compound  symmetry  case  theory  remark  result  measured
K  Im-3m  -  DFT (PBEsol)  doubtful  lattice constant a 5.210 Å; mean distance to the nearest neighbour 4.512 Å; shortest distance from K to its first shell of neighbours 4.512 Å; longest distance from K to its first shell of neighbours 4.512 Å  a = 5.321 Å (cI2, 298 K)
ordered In0.6Ga0.4Sb  Cm  Zn_Ga (site 1 of 2), 1 out of 6  r2SCAN meta-GGA  -  lattice constant a 14.96 Å; lattice constant b 4.489 Å; lattice constant c 11.06 Å; mean distance from the doped site to its 4 nearest neighbours 2.649 Å; change in volume per atom -0.357 %  -
TiAl  I41/amd  -  DFT (PBEsol)  -  lattice constant a 3.822 Å; lattice constant c 8.736 Å; density 3.896 g/cm³; mean distance to the nearest neighbour 2.702 Å  TiAl (γ, P4/mmm): density = 3.83 g/cm³
GaBP2  P-4m2  -  DFT (PBEsol)  -  lattice constant a 3.472 Å; lattice constant c 5.135 Å; density 3.821 g/cm³; mean distance to the nearest neighbour 2.103 Å; shortest distance from B to its first shell of neighbours 2.041 Å; longest distance from B to its first shell of neighbours 2.041 Å  -
ScInAlN3  P3m1  -  DFT (PBEsol)  -  lattice constant a 3.119 Å; lattice constant c 7.601 Å; density 5.932 g/cm³; mean distance to the nearest neighbour 2.169 Å; shortest distance from In to its first shell of neighbours 2.269 Å; longest distance from In to its first shell of neighbours 2.303 Å  -
Sr2TiNbO6  P4/mmm  biaxial ε∥ = -1%, (001) plane  DFT (PBE)  -  lattice constant a 3.964 Å; lattice constant c 8.059 Å; density 5.402 g/cm³; mean distance to the nearest neighbour 2.137 Å; shortest distance from Sr to its first shell of neighbours 2.732 Å; longest distance from Sr to its first shell of neighbours 2.923 Å  -
fluorite-type PtGa2  Fm-3m  at 2 GPa  DFT (PBEsol)  -  lattice constant a 5.894 Å; density 10.85 g/cm³; mean distance to the nearest neighbour 2.552 Å; shortest distance from Ga to its first shell of neighbours 2.552 Å; longest distance from Ga to its first shell of neighbours 2.552 Å; change in volume -1.443 %  PtGa2 (fluorite, Fm-3m) at ambient pressure: a = 5.92 Å (298 K)
BeTe  F-43m  at 4 GPa  DFT (PBEsol)  -  lattice constant a 5.500 Å; density 5.455 g/cm³; mean distance to the nearest neighbour 2.381 Å; shortest distance from Te to its first shell of neighbours 2.381 Å; longest distance from Te to its first shell of neighbours 2.381 Å; change in volume -5.655 %  BeTe (F-43m) at ambient pressure: density = 5.09 g/cm³; BeTe (zincblende, F-43m) at ambient pressure: a = 5.59 Å